Computed values

Task: estimate the r²SCAN+rVV10 result for K3Br2F in Pnma.
Answer: mean Bader basin volume (K) 21.8 Å³, mean Bader basin volume (Br) 47.1 Å³ and mean Bader basin volume (F) 18.9 Å³